Simulation summary

Calculations on tetragonal In₂PAs (space group P4̄m2) with HSE06@PBE yield a calculated VBM–CBM gap of 0.77 eV.

With DFT (PBEsol), we obtain for tetragonal Hf₂Zr₃O₁₀ (space group I4/mmm) (-1% biaxial strain in the (001) plane) a harmonic average of the effective mass of holes over crystal directions of 0.715 mₑ, an E_strain of 4.634 meV per atom and a mean biaxial stress (tension positive) of -6.569 GPa.

With r2SCAN+rVV10, we obtain for tetragonal Ti₂VAu (space group P4₂/mmc) a largest local moment of 1.59 μB, a magnetisation μ_0M of 0.00 T, a magnitude of the spin polarisation P at the Fermi energy of 0.0 % and an energy change from FM to the most stable non-FM ordering of -131 meV per magnetic atom.

Calculations on Ti2Ag (space group I4/mmm) (-1.5% biaxial strain in the (001) plane) with DFT (PBEsol) yield a V/N of 16.5 Å³/atom.